Calculated properties

At the r2SCAN+rVV10 level, the magnesium rhodium antimonide Mg3Rh2Sb4 (P1) shows a total spin moment of 0.00 μB per formula unit.
According to hybrid DFT (HSE06), the yttrium aluminum selenide YAlSe3 (Pm) has a total magnetic moment per formula unit of 0.00 μB.
At the DFT (r2SCAN) level, NaAg(CO3)2 (R-3) shows a magnetic moment of 2.0 μB/formula unit.
At the DFT (r2SCAN) level, the ruthenium copper silicide RuCu3Si3 (P-3m1) shows a net moment per formula unit of 0.00 μB.
At the optB88-vdW level, Bh CoPt shows a net moment per formula unit of 2.15 μB.
According to HSEsol, the vanadium tin selenide V2Sn3Se10 (C2/m) (remark: another spin order may be lower) has a net magnetic moment of 2.80 μB/formula unit.
At the SOGGA level, Y3FeMg5 (P-62m) (remark: not the ground state) shows a magnetic moment of 2.95 μB/formula unit.
At the DFT (r2SCAN) level, CaScCF (R-3m) shows a total magnetic moment per formula unit of 0.00 μB.